At the r2SCAN level, orthorhombic NiGe [Pnma] shows an ε_2^inter(0.5 eV) of 35, an ε_2^inter(0.75 eV) of 23, an ε_2^inter(1 eV) of 20, an ε_2^inter(1.25 eV) of 23, an ε_2^inter(1.5 eV) of 23 and an ε_2^inter(2 eV) of 23.
According to r2SCAN+rVV10, Cmc21 Ag5SbS4(010) on F-43m AlP(110) has a work of interfacial separation of 1.03 J/m2, a closest atomic contact across the interface of 2.30 Å and an interfacial dipole energy of 0.481 eV.
According to r2SCAN, SrMg2Cd4 [I4/mmm] has an average net Bader charge per Sr atom of 1.33 e, an average net Bader charge per Mg atom of 1.41 e and an average net Bader charge per Cd atom of -1.04 e.
At the PBEsol level, ordered Hf0.25Ti0.75C [Cmmm, #65] shows a density of states within about 0.2 eV of the Fermi energy of 0.149 states/eV per atom, a G_VRH of 185.6 GPa, an E_VRH of 449.6 GPa, a Poisson's ratio ν_H in the Hill approximation of 0.211, a speed of sound (longitudinal, polycrystalline) of 8.325 km s⁻¹ and a v_t (polycrystal) of 5.038 km s⁻¹.
At the SevenNet-0 (machine-learned potential) level, the (110) surface of CrNi4 [I4/m, #87] (film thickness 11.7 Å) shows a surface energy γ of 2.28 J/m2.
At the HSE06 level, spinel Er2MgSe4 (remark: 4f levels left out) shows a calculated direct gap E_g^dir of 2.18 eV.
At the PBEsol level, the (101) surface of Co2TlSe2 [I4/mmm, #139] (film thickness 3.6 Å) (remark: doubtful) shows a net magnetic moment μ of 0.23 μB/atom.
At the r2SCAN+U level, Sr4TiMo3O12 [P2/m, #10] shows an average net Bader charge per Sr atom of 1.63 e, an average net Bader charge per Ti atom of 2.36 e, an average net Bader charge per Mo atom of 2.34 e and an average net Bader charge per O atom of -1.33 e.
According to PET-OMat-S (machine-learned potential), Ag2NiAl4 [R-3m] has a lowest ω_opt(Γ) (< 0 if imaginary) of 30.14 cm^-1.
According to r2SCAN+rVV10 with HSE06 band edges, the hexagonal AgCoO2(0001)/rhombohedral Ga2O3(0001) heterojunction has a valence band discontinuity ΔE_v (positive if higher in AgCoO2) of 2.48 eV and a conduction band discontinuity ΔE_c (positive if higher in AgCoO2) of 0.639 eV.
At the r2SCAN level, a nearest-neighbor Va_O–Si_Y pair in bixbyite Y2O3 shows an ε(+3/+2) − E_v of 2.56 eV, an ε(+2/+1) − E_v of 3.23 eV, an ε(+1/-1) − E_v of 3.79 eV and an ε(-1/-3) − E_v of 4.36 eV.
At the LDA level, Tl2TeO2F4 [I4/m] shows a directionally averaged hole effective mass (harmonic mean) of 1.310 m0.
According to r2SCAN+U, MgFeGa4O8 [Cm, #8] has a shear modulus μ of 55.1 GPa, a Young modulus of 151 GPa, a Poisson ratio of 0.37, a mass density of 5.54 g/cm3, a bulk modulus of 188 GPa and an elastic anisotropy (universal index) of 3.3.
At the r2SCAN+SOC level, n-type conduction in BaCd2Ge2 [I4/mmm, #139] (remark: The undoped crystal's own electrons and holes change the coefficient by 10 μV/K or more up to 10²¹ per cm³ at 300 K, up to 10²¹ at 600 K and up to 10²¹ at 900 K, and the second set's often at heavier doping and lower temperature too. Those values, of which some even have their sign reversed, hang on the overlap, and on giving electrons and holes the same relaxation time. r2SCAN can close a real gap) shows a S (300 K, doping 1e+18 cm⁻³) of 2 μV/K, a S (300 K, doping 1e+19 cm⁻³) of 2 μV/K, a S (300 K, doping 1e+20 cm⁻³) of -1 μV/K and a S (300 K, doping 1e+21 cm⁻³) of -16 μV/K.
At the r2SCAN level, Ir3Ge7 [Im-3m, #229] shows an average linear coefficient of thermal expansion (CTE) at 1000 K of 10.4 ppm/K and an average linear coefficient of thermal expansion (CTE) at 1300 K of 10.6 ppm/K.
According to r2SCAN shifted to the HSE06 gap, KZrS2F [P21/m, #11] has a RI (long-wavelength limit) of 2.18, a high-frequency relative permittivity of 4.77, a refractive index n (λ = 589 nm) of 2.36, a birefringence in the long-wavelength limit of 0.456, a 589 nm birefringence of 0.661 and an energy at which direct absorption first reaches 1 per micrometre of 2.84 eV.